{"formula": "La4Ag2N", "sg": "C2/m", "xc": "r2SCAN meta-GGA", "convex hull distance ΔE_hull [meV/atom]": 13, "cohesion energy [eV/atom]": 4.35, "density of states at the Fermi level [per eV per atom]": 0.69, "γ_band [mJ/(mol K²)]": 11.34, "volumetric mass density [g/cm^3]": 6.89}